compound  symmetry  case  theory  remark  result  lab value
Ba3NiSb2O9  P63/mmc  -  r2SCAN+U  -  formation energy -2.35 eV per atom  -
Ra$_{2}$YPuO$_{6}$  Fm-3m, No. 225  -  r2SCAN+U  -  field gradient Vzz (Ra) 0.005 ×10²¹ V/m²; field gradient's asymmetry (Ra) 0.00; field gradient Vzz (Y) 0.00 ×10²¹ V/m²; field gradient Vzz (O) 1.12 ×10²¹ V/m²; field gradient's asymmetry (O) 0.00; quadrupole coupling size (O) 0.696 MHz  -
W$_{2}$RuNi  Pmm2, No. 25  -  SOGGA11  -  density of states within about 0.2 eV of the Fermi level 0.952 states/eV per atom; mean Fermi velocity 3.416 10⁵ m/s  -
rock-salt InSe  Fm-3m  -  AM05  -  density of states within about 0.4 eV of the Fermi level 0.470 states/eV per atom  -
Ba$_{2}$Sc$_{2}$O$_{5}$  Cmcm, No. 63  -  a learned potential, on a structure that the potential relaxed and DFT didn't  -  volume by a learned potential, on a structure that it relaxed and DFT didn't 16.12 Å³ per atom; formation energy by a learned potential, on a structure that it relaxed and DFT didn't -3.488 eV per atom; energy above rivals by a learned potential, on a structure that it relaxed and DFT didn't 60 meV per atom  -
Ru$_{2}$SnP  Pmmn, No. 59  -  r²SCAN  -  unscreened plasma energy of free electrons 3.56 eV; least unscreened plasma energy over polarisations 3.22 eV; lowest plasmon 20.74 eV; sunlight absorbed by an opaque piece 49 %; daylight through a 10 nm film 33 %; width of hyperbolic range 0.00 eV  -
F-43m CdSe(110) on F-43m ZnTe(110)  -  -  r2SCAN+rVV10 with HSE06 band edges  -  conduction offset (film less substrate) -1.46 eV  the interface of ZnTe with CdSe: conduction band offset 1.35 eV (ZnTe's edge is the higher, film)
monoclinic zirconia  P2$_{1}$/c, No. 14  pair made of a substitutional La impurity at the Zr site and a substitutional Sc impurity at the Zr site ($\mathrm{La_{Zr}}$–$\mathrm{Sc_{Zr}}$)  r²SCAN  the host may rearrange around La_Zr–Sc_Zr(+1); a lower state of La_Zr–Sc_Zr(+1) may be missing; the host may rearrange around La_Zr(+1)  binding energy (positive if they attract) (La_Zr(+1) + Sc_Zr(0) → La_Zr–Sc_Zr(+1)) 1.17 eV  -
plutonium trifluoride (PuF$_{3}$)  P6$_{3}$/mmc, No. 194  -  r²SCAN  -  effective density of valence states at 300 K 3.7e+21 per cm³; distance to the next valence band of its spin 0.00 eV  -
YCuAu  P-6m2, No. 187  -  r²SCAN  -  elastic constant (C11) 156 GPa; elastic constant (C12) 124 GPa; elastic constant (C13) 64.3 GPa; elastic constant (C33) 106 GPa; elastic constant (C44) 20.6 GPa  -
C$_{2}$H$_{8}$Br$_{3}$CuNO(011) surface  P-1, No. 2  outermost layer Cu, subsurface OH  r2SCAN+rVV10  -  surface energy 0.30 J/m²  -
NaCr$_{2}$CmO$_{8}$  I-4m2, No. 119  -  r²SCAN  -  calculated band gap with spin-orbit coupling 1.42 eV  -
Li$_{6}$GeI$_{8}$  Fm-3m, No. 225  -  r2SCAN+rVV10  -  field gradient Vzz (Li) 0.00 ×10²¹ V/m²; field gradient Vzz (Ge) 0.00 ×10²¹ V/m²  -
LiMnFeF$_{6}$  P321, No. 150  -  r2SCAN+U shifted to the HSE06 gap  -  refractive index at long wavelengths 1.61; electronic permittivity 2.59; refractive index at 589 nm 1.67; birefringence at long wavelengths 0.016; birefringence at 589 nm 0.027; Abbe number 10  -
Eu$_{2}$Cu(SO$_{4}$)$_{2}$(TeO$_{3}$)$_{2}$  P-1, No. 2  -  r2SCAN+U  -  field gradient Vzz (S) -1.62 ×10²¹ V/m²; field gradient's asymmetry (S) 0.93; quadrupole coupling size (S) 2.72 MHz; highest NQR line (S) 1.54 MHz  -
PtAlSe$_{4}$  P2/m, No. 10  -  r2SCAN+rVV10  -  states at the Fermi level per eV per atom of its element (Pt 5d) 0.059; states at the Fermi level per eV per atom of its element (Al 3p) 0.027; states at the Fermi level per eV per atom of its element (Se 4p) 0.22  -
Sn$_{4}$Sb$_{2}$AsSe  Fmm2, No. 42  119Sn Mössbauer spectroscopy  r2SCAN+rVV10  -  mean isomer shift against CaSnO3 or SnO2 2.72 mm/s  -
GeNb$_{2}$O$_{6}$  Cc, No. 9  -  r²SCAN  signs depend on the cell's orientation  ions' part of the Pockels coefficient (r13) 7.03 pm/V; ions' part of the Pockels coefficient (r53) 6.75 pm/V; ions' part of the Pockels coefficient (r11) 5.96 pm/V; ions' part of the Pockels coefficient (r51) 4.91 pm/V; ions' part of the Pockels coefficient (r62) 3.32 pm/V; ions' part of the Pockels coefficient (r42) 2.37 pm/V  -
Ba$_{8}$Sn$_{4}$S$_{15}$  Pca2$_{1}$, No. 29  -  revPBE+D3  -  lattice constant a 28.541 Å; lattice constant b 8.408 Å; lattice constant c 25.292 Å  -
Ba$_{2}$SiN$_{2}$  Cmce, No. 64  -  r2SCAN+SOC  The undoped crystal's own electrons and holes change the coefficient by 10 μV/K or more up to 10²⁰ per cm³ at 300 K, up to 10²⁰ at 600 K and up to 10²¹ at 900 K, and the second set's often at heavier doping and lower temperature too. Those values, of which some even have their sign reversed, hang on the overlap, and on giving electrons and holes the same relaxation time. r2SCAN can close a real gap  undoped conductivity over relaxation time (300 K) 11 ×10¹⁸ per Ω m s; undoped conductivity over relaxation time (600 K) 20 ×10¹⁸ per Ω m s; undoped conductivity over relaxation time (900 K) 27 ×10¹⁸ per Ω m s  -
antiperovskite Dy$_{3}$AlC  -  -  r²SCAN  -  field gradient Vzz (Al) 0.00 ×10²¹ V/m²; field gradient Vzz (C) 0.00 ×10²¹ V/m²  -
Al$_{3}$PAs$_{2}$  Imm2, No. 44  -  WC  -  calculated smallest direct gap 1.532 eV  -
SrVN2  P21/c  (110) surface, ending in half a plane of V2N4 over SrV  r²SCAN  -  surface energy 1.18 J/m²  -
HfTa$_{2}$N  P4/nmm, No. 129  -  r²SCAN  -  colour CIELAB (L*) 77; colour CIELAB (a*) 6; colour CIELAB (b*) 3; colour CIELAB (C*) 7  -